Calculations on a Ti-on-Si substitution neighboring N at an interstitial site (Ti_Si–Nᵢ) in 4H-SiC with r2SCAN (remark: Ti_Si–N_i can rearrange into a lower defect; N_i can rearrange into a lower defect) yield a binding energy (positive = bound) for Ti_Si× + Nᵢ•• -> (Ti_Si–Nᵢ)•• of 0.88 eV, a binding energy (positive = bound) for Ti_Si× + Nᵢ• -> (Ti_Si–Nᵢ)• of 0.70 eV, a binding energy (positive = bound) for Ti_Si× + Nᵢ× -> (Ti_Si–Nᵢ)× of 0.95 eV and a binding energy (positive = bound) for Ti_Si× + Nᵢ′ -> (Ti_Si–Nᵢ)′ of 1.59 eV.
Calculations on a Si-on-Hf substitution neighboring a Si-on-Hf substitution (Si_Hf–Si_Hf) in monoclinic HfO₂ in P2₁/c with r2SCAN yield a binding energy (positive = bound) for Si_Hf× + Si_Hf• -> (Si_Hf–Si_Hf)• of 0.87 eV, a binding energy (positive = bound) for Si_Hf× + Si_Hf× -> (Si_Hf–Si_Hf)× of 0.68 eV and a binding energy (positive = bound) for Si_Hf′ + Si_Hf′ -> (Si_Hf–Si_Hf)′′ of 0.33 eV.